Calculated properties

Formula; Symmetry; Case; Functional; Remark; Result
tetragonal PdCo2Fe3; P4/mmm, tetragonal; (110) slab, film thickness 5.8 Å; HSE06; -; "density of states within about 0.2 eV of the Fermi energy 0.191 states/eV per atom; maximum site-projected spin moment 3.377 μ_B"
tetragonal NiMnP; P4/nmm, tetragonal; -; PBEsol; -; "density of states within about 0.2 eV of the Fermi energy 0.525 states/eV per atom; near-E_F spin polarization -71.94 %; maximum site-projected spin moment 2.106 μ_B; MCA energy (positive for easy-axis anisotropy) -0.089 meV atom⁻¹; MAE density (easy axis if positive) -1.290 MJ/m³; orbital moment of the most magnetic element 0.006 μ_B"
tetragonal CuO; P42/mmc, tetragonal; [001]–[100] shear strain: +4.5%; LAK; -; "density of states within about 0.2 eV of the Fermi energy 0.539 states/eV per atom; avg. Fermi velocity v_F 3.018 10⁵ m/s"
monoclinic In3Se2S2; C2/m, monoclinic; -; vdW-DF; -; density of states within about 0.2 eV of the Fermi energy 0.169 states/eV per atom
cubic Zn3Sc; Pm-3m, cubic; -; r2SCAN+SOC; -; "density of states within about 0.2 eV of the Fermi energy 0.758 states/eV per atom; avg. Fermi velocity v_F 5.185 10⁵ m/s"
BaSrGa2Ge2; P4mm; -; HSE06; -; density of states within about 0.2 eV of the Fermi energy 0.283 states/eV per atom
tetragonal CuHfSi2; P4/nmm, tetragonal; -; r2SCAN-L; -; density of states within about 0.2 eV of the Fermi energy 0.398 states/eV per atom
tetragonal PdNiYb2Sb2; P-4m2, tetragonal; fixed Yb2PdPtSb2 cell; HSEsol; -; "density of states within about 0.2 eV of the Fermi energy 0.427 states/eV per atom; near-E_F spin polarization 9.52 %; maximum site-projected spin moment 0.904 μ_B"
hexagonal Bi2FeY6; P-62m, hexagonal; fixed Y6FeSb2 cell; PBEsol; -; "density of states within about 0.2 eV of the Fermi energy 1.028 states/eV per atom; near-E_F spin polarization 8.51 %; maximum site-projected spin moment 1.018 μ_B; MCA energy (positive for easy-axis anisotropy) -0.002 meV atom⁻¹; MAE density (easy axis if positive) -0.011 MJ/m³; orbital moment of the most magnetic element 0.043 μ_B"
trigonal CV2; P-3m1, trigonal; -; AM05; -; "density of states within about 0.2 eV of the Fermi energy 0.527 states/eV per atom; avg. Fermi velocity v_F 2.164 10⁵ m/s"
monoclinic Os2O5; C2/m, monoclinic; -; PBEsol; -; "density of states within about 0.2 eV of the Fermi energy 0.355 states/eV per atom; G_VRH 53.96 GPa; aggregate Young's modulus Y (VRH) 143.7 GPa; ν_VRH 0.332; v_L (polycrystal) 5.026 km s⁻¹; S-wave velocity of the polycrystalline material 2.521 km s⁻¹"
trigonal Pt3GeBi5; P31m, trigonal; -; AM05; doubtful; density of states within about 0.2 eV of the Fermi energy 0.479 states/eV per atom